DFT results

r²SCAN+rVV10 gives a (0001) slab of BaGeTeO6 (P-6c2) a surface energy per unit area of 1.08 J m⁻².
r²SCAN+rVV10 gives a (112) slab of HgZnTe2 (P-4m2) (Te termination above HgZn) a surface energy per unit area of 0.33 J m⁻².
r²SCAN predicts that the (111) surface of Sc5Ge2 (C2/c) has a surface energy per unit area of 1.33 J m⁻².
r²SCAN predicts that a (110) slab of ScNi3B (Pm-3m) (non-spin-polarized) (remark: perhaps lowered by a distortion) has a surface energy per unit area of 2.03 J m⁻².